Simulation summary

Formula & Symmetry & Functional & Remark & Result \\
\hline
BaCrMnO4 & Pmn21 & r2SCAN & - & net moment per formula unit 0.00 μB \\
K3SbS2F4 & P1 & r2SCAN & - & total magnetic moment 0.00 μB per formula unit \\
tetragonal Np₂OS & No. 123 & LDA & another spin order may be lower & total spin moment 6.76 μB/formula unit \\
monoclinic BaCu₂O₃ & No. 15 & r2SCAN & - & magnetic moment 0.00 μB per formula unit \\